Computed values

When orthorhombic Ir$_2$Lu$_5$S$_2$Sc$_2$ (Imm2) is calculated with GGA-PBE, the unit cell volume is 473.4 Å³ and the number of atoms in the cell is 22.
When orthorhombic CHf$_2$N$_2$Zr (Imm2) is calculated with PET-OMat-S (machine-learned potential), the unit-cell volume is 145.6 Å³, the number of atoms in the cell is 12 and the volume per atom is 12.13 Å³.
When Cs2NaWF6 (Fm-3m) is calculated with PET-MAD-S 1.6 (machine-learned potential), the conventional cell volume is 675.8 Å³ and the number of atoms in the cell is 40.
When YNbO4 (P-4m2) is calculated with PET-MAD-S 1.6 (machine-learned potential), the cell volume V is 68.39 Å³, the number of atoms in the cell is 6 and the volume per atom is 11.40 Å³.
When tetragonal Br$_4$CrRb$_2$ (I4/mmm) is calculated with GGA-PBEsol, the unit cell volume (14 atoms) is 454.1 Å³.
When rhombohedral O$_9$Te$_4$ (R$\bar{3}$) is calculated with r²SCAN+rVV10, the cell volume V (hexagonal axes) is 1089 Å³, the number of atoms in the cell is 78 and the volume per atom is 13.96 Å³.
When monoclinic Cl$_2$O$_2$Pb$_2$Sr (C2/m) is calculated with rVV10, the unit cell volume (14 atoms) is 342.7 Å³ and the volume per atom is 24.48 Å³.
We ran GGA-PBEsol on trigonal BaS$_3$Sr$_2$ (P$\bar{3}$m1) and found that its conventional cell volume (6 atoms) is 169.5 Å³.